Simulation summary

compound & space group & functional & result \\
\hline
IrRuLa₂P₂O₂ & P4̄m2, tetragonal & DFT-r2SCAN & number of electrons in occupied 5d states per La atom 1.4; centroid of the occupied La 5d PDOS (E_F = 0) -4.43 eV; number of electrons in occupied 4f states per La atom 0.2; centroid of the occupied La 4f PDOS (E_F = 0) -3.59 eV; number of electrons in occupied 4d states per Ru atom 7.3; centroid of the occupied Ru 4d PDOS (E_F = 0) -3.20 eV \\
Sc3Ga & P63/mmc & DFT-r2SCAN & nearest-neighbour spacing d(Sc–Sc) 3.01 angstrom; minimum Sc–Ga interatomic distance 3.06 angstrom \\